Calculated properties

At the PBEsol level, ZrOSe [P4/nmm] shows a volume of the conventional unit cell (Z = 2) of 87.45 Å³.

According to HSE06, Al2Rh4O9 [P321, trigonal] has a volume of the conventional unit cell of 294.0 Å³ and a number of formula units Z of 2.

At the rev-vdW-DF2 level, cadmium sulfide [P6_3/mmc, hexagonal] shows a volume of the conventional unit cell (Z = 2) of 82.88 Å³.

At the r²SCAN level, Pb4SSeTe2 [R3m] shows a volume of the conventional unit cell (hexagonal axes, 24 atoms) of 750.8 Å³ and a volume per atom of 31.28 Å³.

At the MACE-MPA-0 (machine-learned potential) level, LaAl2GaO6 [R3] shows a volume of the conventional unit cell (hexagonal axes, 30 atoms) of 321.0 Å³.

At the SevenNet-l3i5 (machine-learned potential) level, LuScAl2O6 [Imm2, orthorhombic] shows a volume of the conventional unit cell of 199.0 Å³, a number of atoms in the cell of 20 and a volume per atom of 9.948 Å³.

At the r²SCAN level, MgCd3Te4 [R3m, rhombohedral] shows a volume of the conventional unit cell (hexagonal axes) of 837.3 Å³ and a number of formula units Z of 3.

According to r²SCAN, PuAu2Zn [R-3m] has a volume of the conventional unit cell (hexagonal axes, 12 atoms) of 249.6 Å³ and a volume per atom of 20.80 Å³.

According to r2SCAN+rVV10, B2 AuZn has a volume of the conventional unit cell (Z = 1) of 30.73 Å³.

According to r²SCAN, Al2TeS [R-3m] has a volume of the conventional unit cell (hexagonal axes) of 251.1 Å³ and a number of atoms in the cell of 12.

According to B3LYP, Rb4NaGeO3(NH)(NH2) [P-1, triclinic] has a volume of the conventional unit cell (Z = 2) of 537.6 Å³.

According to r2SCAN-L, fluorite-type CoSi2 [Fm-3m] has a volume of the conventional unit cell (Z = 4) of 151.3 Å³.

According to r²SCAN, Mg2GeSiN4 [Pc, monoclinic] has a volume of the conventional unit cell of 178.4 Å³, a number of atoms in the cell of 16 and a volume per atom of 11.15 Å³.

According to LDA, Y2O2BrI [P4mm, tetragonal] has a volume of the conventional unit cell of 123.5 Å³ and a number of atoms in the cell of 6.

According to r2SCAN+rVV10, K3TlTh2Se6 [C2/m, monoclinic] has a volume of the conventional unit cell of 765.6 Å³ and a number of atoms in the cell of 24.

According to r²SCAN, LaNi4Si [P-6m2] has a volume of the conventional unit cell (6 atoms) of 85.86 Å³.